Simulation summary

We ran DFT (r2SCAN) on Mo substituting for Cd in Cu2CdSnTe4 in I-42m (1 in 4) (remark: doubtful: the moment doesn't fit the electron count, so bands are partly filled on this k-mesh) and found that its computed E_LUMO − E_HOMO is 0.000 eV.
We ran DFT (r2SCAN) on sulfur on the tellurium site (3-fold site) in Sb4Te3 in R-3m (8.33% S) and found that its computed E_LUMO − E_HOMO is 0.000 eV.
When tungsten on the indium site in wurtzite InN in P6_3mc (1 in 18) is calculated with WC, the computed E_LUMO − E_HOMO is 0.000 eV.
When InSn11O6F6Br6 in P1 is calculated with OFR2, the computed E_LUMO − E_HOMO is 0.457 eV.